First-principles data

PdFe2Sr3O9 (P-3m1, No. 164)
functional: r²SCAN+U
ωp: 1.84 eV
√⟨v_F²⟩: 2.16 ×10⁵ m/s
interconnect figure of merit ρλ: 46.6 ×10⁻¹⁶ Ω m²
ωp,min: 1.72 eV
maximum plasma frequency: 1.89 eV
resistivity scaling figure of merit ρλ for the best axis: 44.9 ×10⁻¹⁶ Ω m²

LaMnAl6 (P4/mmm)
functional: r2SCAN
N(E) within ~0.2 eV of EF: 0.325 states/eV per atom
spin polarization around the Fermi energy: -30.18 %
Voigt–Reuss–Hill shear modulus: 42.40 GPa
E_Hill: 107.6 GPa
elastic constant C11: 140.3 GPa
elastic constant C12: 30.27 GPa

MgAgAuAl (F-43m)
functional: r2SCAN
ωp: 7.85 eV
√⟨v_F²⟩: 13.2 ×10⁵ m/s
interconnect figure of merit ρλ: 10.9 ×10⁻¹⁶ Ω m²

MgCdZn2Te4 (I-4)
functional: HSE06
calculated band gap Eg: 2.25 eV

KMg3AlSi3O12H2 (P1, No. 1)
functional: r2SCAN
ΔHf: -2.81 eV per atom
lab value: KMg3AlSi3O12H2 (phlogopite, C2/m): formation enthalpy = -2.93 eV/atom (298 K)

β-FeKSiO4
functional: r²SCAN+U
conduction-band density-of-states effective mass: 17 mₑ
conduction band effective density of states Nc at room temperature: 1.8e+21 cm^-3
energy offset of the next same-spin conduction band: 0.00 eV
mh*: 9.2 mₑ
mdh*: 15 mₑ
hole effective density of states (Nv) at room temperature: 1.4e+21 cm^-3

Mg2Ni3Ir (P63/mmc)
functional: r2SCAN
unscreened free-carrier plasma energy ħω_p: 3.40 eV
minimum unscreened plasma energy over polarizations: 2.33 eV
ħω of the lowest plasmon: 11.54 eV
plasmonic FOM (−Re ε/Im ε) at 633 nm: 0.24
solar energy absorption of an opaque layer: 36 %
visible light transmittance of a 10 nm film: 21 %

IrRhLa2As2O2 (P-4m2, No. 115)
functional: r2SCAN
bulk modulus K: 105 GPa

InZnAsTe (R3m, No. 160), XPS Zn 2p signal, reference: zinc, in space group 194
functional: r2SCAN
binding energy below the valence band edge: 1021.54 eV
XPS chemical shift: -0.26 eV
initial-state contribution to the binding energy shift: -1.04 eV
screening contribution to the core-level shift: 0.79 eV

RhTlK2Cl6 (R-3, No. 148)
functional: r²SCAN+SOC
spin splitting of the valence band: 0.00 meV
k-linear spin-splitting coefficient of the valence band: 0.00 eV Å
CB spin splitting: 0.00 meV
conduction-band spin-splitting coefficient α: 0.00 eV Å

ZnAuCuTi (F-43m, No. 216)
functional: r2SCAN
reflectance trough wavelength: 500 nm
reflectance R(λ_dip): 37 %

Zn5CaO6 (C222, No. 21)
functional: r²SCAN+D3(BJ)-ATM
harmonic mean of the directional hole effective masses: 1.036 mₑ